DFT results

Bi3(TeO6)(BO3) (P63) by r2SCAN meta-GGA -> E_coh 4.46 eV atom⁻¹
GaAlBAs3 (Pm) by HSE06 hybrid DFT -> calculated energy gap 1.2 eV
tetragonal Ni₅PtSn₂ (I4/mmm, tetragonal) by r2SCAN meta-GGA -> mean imaginary dielectric constant ε₂ due to interband transitions at wavelengths of 800 to 2500 nm 61
monoclinic MnTi₂Te₄ (C2/m, monoclinic) by r2SCAN meta-GGA -> average Bader charge of Mn 0.96 e, average Bader charge of Ti 1.42 e, average Bader charge of Te -0.95 e